First-principles data

Formula  Space group  System  Functional  Remark  Result
Ti4AuC2  Cmcm  -  r²SCAN  -  shear modulus 107 GPa; Young's modulus 270 GPa; Poisson ratio 0.26; density 7.32 g/cm³; hydrostatic bulk modulus 191 GPa; universal anisotropy index 0.18
tetragonal praseodymium copper germanide PrCu2Ge2  I4/mmm, tetragonal  -  r²SCAN  -  elastic constant (C11) 192 GPa; elastic constant (C12) 48.9 GPa; elastic constant (C13) 75.7 GPa; elastic constant (C33) 166 GPa; elastic constant (C44) 68.8 GPa; elastic constant (C66) 54.5 GPa
monoclinic Ag2PS5  Cm, monoclinic  -  r2SCAN+rVV10  -  shear modulus 11.4 GPa; Young's modulus 29.2 GPa; Poisson ratio 0.28; density 3.85 g/cm³; hydrostatic bulk modulus 13.9 GPa; universal anisotropy index 4.5
tetragonal silver cadmium aluminum sulfide AgCd2AlS4  I-42m, tetragonal  Al-on-Cd antisite defect (Al_Cd), growth conditions most conducive to defect formation  r2SCAN with HSE06 band edges  -  formation energy with Fermi level in mid gap 0.10 eV
monoclinic europium americium tantalum oxide Eu2AmTaO6  P21/c, monoclinic  -  r²SCAN  -  hole mass (at 6° from [10−1]) 27 m_e; hole mass (along b) 37 m_e; hole mass (at 26° from the normal to the bc plane) 38 m_e
YAgGa  Imm2  -  r²SCAN  -  unscreened plasma energy of free electrons 3.51 eV; least unscreened plasma energy over polarisations 3.13 eV; lowest plasmon 12.85 eV; plasmonic quality −ε1/ε2 at 633 nm 0.26; sunlight absorbed by an opaque piece 44 %; daylight through a 10 nm film 32 %
PdAuIn2  P-3m1  (10-10) surface, 14.5 Å film  HSE  -  work function 3.9 eV
orthorhombic PtGa2Al6 intermetallic  Immm, orthorhombic  -  r²SCAN  -  permittivity at 633 nm (ε1) 22; permittivity at 633 nm (ε2) 21
tetragonal Mg4In5Al intermetallic  P4/m, tetragonal  -  r²SCAN  -  elastic constant (C16) 2.0 GPa
Y4Ru3Ni  -  (100) film, about 7 Å thick ({110} on the underlying cubic axes), with Pt for the outermost Ni  HSE  -  density of states within about 0.2 eV of the Fermi level 0.710 states/eV per atom
chalcopyrite ZnSiP2  I-42d  -  r2SCAN+SOC  -  undoped Seebeck coefficient with scattering by density of states (900 K) -350 μV/K
triclinic potassium tin sulfide KSnS3  P-1, triclinic  -  r2SCAN+rVV10 shifted to the HSE06 gap  -  refractive index at long wavelengths 2.29; electronic permittivity 5.24; refractive index at 589 nm 2.45; birefringence at long wavelengths 0.316; birefringence at 589 nm 0.441; onset of direct absorption at 1 per μm 2.51 eV
Rb2LiPO4  Cmc21  at 300 K  r²SCAN  -  frequency below which heat is carried in 100 nm grains (50%) 48 cm-1; frequency below which heat is carried in 100 nm grains (90%) 174 cm-1
tetragonal ZrPt5Zn4 intermetallic  P4/mmm, tetragonal  -  r²SCAN  -  states at the Fermi level 0.39 per eV per atom
orthorhombic PNF2  Cmc21, orthorhombic  -  r2SCAN+rVV10  without LO-TO splitting  top optical phonon 1370 cm-1
monoclinic barium indium germanide Ba2InGe  P21/m, monoclinic  -  r²SCAN  -  electrons per atom (filled shells, Ba 5p) 6.0; band centre from the valence band top (filled shells, Ba 5p) -13.96 eV; electrons per atom (filled shells, In 5s) 1.5; band centre from the valence band top (filled shells, In 5s) -4.94 eV; electrons per atom (filled shells, In 5p) 2.6; band centre from the valence band top (filled shells, In 5p) -1.49 eV